Within r²SCAN shifted to the HSE06 gap, CuF2 (space group Pbca, #61) is found to have a refractive index at long wavelengths of 1.63, an electronic permittivity of 2.67, a refractive index at 589 nm of 1.66, a birefringence at long wavelengths of 0.150, a birefringence at 589 nm of 0.167 and a Abbe number of 36.
Experiment gives AlSiO3(OH) (pianlinite) a refractive index of 1.539 (at 589 nm, single value). phase Egg (AlSiO3(OH)) was studied in r²SCAN shifted to the HSE06 gap, where its refractive index at long wavelengths equals 1.70, its electronic permittivity equals 2.90, its refractive index at 589 nm equals 1.71, its birefringence at long wavelengths equals 0.026, its birefringence at 589 nm equals 0.026 and its Abbe number equals 100.
Within r²SCAN shifted to the HSE06 gap, Sr2NbN3 (space group C2/c) is found to have a refractive index at long wavelengths of 2.36, an electronic permittivity of 5.59, a refractive index at 589 nm of 2.50, a birefringence at long wavelengths of 0.076, a birefringence at 589 nm of 0.063 and a Abbe number of 13.
Within r²SCAN+rVV10 shifted to the HSE06 gap, RbSb2F7 (space group P2_1/c, #14) is found to have a refractive index at long wavelengths of 1.63, an electronic permittivity of 2.64, a refractive index at 589 nm of 1.65, a birefringence at long wavelengths of 0.043, a birefringence at 589 nm of 0.047 and a Abbe number of 39.